Computed values

[DFT-r2SCAN] Pb4SnS2Se3 in R-3m: volume = 28 Å³/atom
[DFT-r2SCAN] GaZnRh2 in Fm-3m, No. 225: volume = 13 Å³/atom
[DFT-r2SCAN] AuCa4 in Pm-3m, No. 221: volume = 39 Å³/atom
[r2SCAN+D4] Bi3O2S2I in P4mm: volume = 23 Å³/atom
[PET-OMat-S (machine-learned potential)] Ni2Pt3CoSi3 in Imm2, No. 44, ε_[001] = +1.5%, uniaxial: volume = 14 Å³/atom
[DFT-r2SCAN] AlAg5 in P-62m, No. 189: volume = 17 Å³/atom
[DFT-r2SCAN] LaMgPtAu in R3m: volume = 22 Å³/atom